Calculated properties

CuPt-type InGaP₂, In-on-Ga antisite, at the chemical potential limit most favorable to the defect; r²SCAN with HSE06 band edges (remark: Its formation energy is below zero at every Fermi level, so either the crystal takes up this defect in bulk, or a competing phase that would limit it isn't listed); formation energy in the 0 charge state with the Fermi level at the valence band maximum -0.15 eV
Ga₂SiS (space group I4̄2d, No. 122), H interstitial defect, at the chemical potential limit most favorable to the defect; r²SCAN with HSE06 band edges; formation energy in the +1 charge state with the Fermi level at the valence band maximum 0.57 eV; formation energy in the -1 charge state with the Fermi level at the valence band maximum 3.18 eV
baddeleyite-type TaON, Ta vacancy defect, at the chemical potential limit most favorable to the defect; r²SCAN with HSE06 band edges; formation energy in the +3 charge state with the Fermi level at the valence band maximum 4.21 eV; formation energy in the +2 charge state with the Fermi level at the valence band maximum 6.37 eV; formation energy in the +1 charge state with the Fermi level at the valence band maximum 7.00 eV; formation energy in the 0 charge state with the Fermi level at the valence band maximum 9.24 eV; formation energy in the -1 charge state with the Fermi level at the valence band maximum 11.18 eV; formation energy in the -2 charge state with the Fermi level at the valence band maximum 13.03 eV
Mg4SnSe6 (space group Cc), Sn vacancy, in the growth that favours it most; r²SCAN+rVV10 with HSE06 band edges (remark: further charges may be stable); formation energy in the +2 charge state with the Fermi level at the valence band maximum -0.97 eV; formation energy in the +1 charge state with the Fermi level at the valence band maximum -0.15 eV; formation energy in the 0 charge state with the Fermi level at the valence band maximum 0.61 eV; formation energy in the -1 charge state with the Fermi level at the valence band maximum 2.51 eV; formation energy in the -2 charge state with the Fermi level at the valence band maximum 4.34 eV; formation energy in the -3 charge state with the Fermi level at the valence band maximum 7.13 eV
GaAlTe₃ (space group Cc, No. 9), Te-on-Ga antisite, at the chemical potential limit most favorable to the defect; r²SCAN+rVV10 with HSE06 band edges; formation energy in the +3 charge state with the Fermi level at the valence band maximum 0.98 eV; formation energy in the +1 charge state with the Fermi level at the valence band maximum 0.95 eV; formation energy in the 0 charge state with the Fermi level at the valence band maximum 1.36 eV; formation energy in the -1 charge state with the Fermi level at the valence band maximum 1.97 eV; formation energy in the -2 charge state with the Fermi level at the valence band maximum 3.22 eV; formation energy in the -3 charge state with the Fermi level at the valence band maximum 4.60 eV
In₆TeO₁₂ (space group R3̄, No. 148), Cl replacing O, 18f position, fractional coordinates 0.02, 0.22, 0.4, synthesis conditions most favouring the defect; r²SCAN with HSE06 band edges; formation energy in the 0 charge state with the Fermi level at the valence band maximum 2.78 eV
CaAl2O(BO3)2 (space group R-3c), Si on B's site, in the growth that favours it most; r²SCAN with HSE06 band edges; formation energy in the +1 charge state with the Fermi level at the valence band maximum -1.00 eV; formation energy in the 0 charge state with the Fermi level at the valence band maximum 2.17 eV; formation energy in the -1 charge state with the Fermi level at the valence band maximum 6.94 eV
BaLaAuSeS₂ (space group Cmcm, No. 63), F replacing Se, at the chemical potential limit most favorable to the defect; r²SCAN+rVV10 with HSE06 band edges; formation energy in the +1 charge state with the Fermi level at the valence band maximum 0.70 eV; formation energy in the 0 charge state with the Fermi level at the valence band maximum 2.31 eV; formation energy in the -1 charge state with the Fermi level at the valence band maximum 3.41 eV